{"formula": "La3Al2O7", "sg": "I4/mmm", "xc": "r2SCAN", "elongation at peak tensile stress [%]": 18, "ideal tensile strength along the c axis [GPa]": 17.8}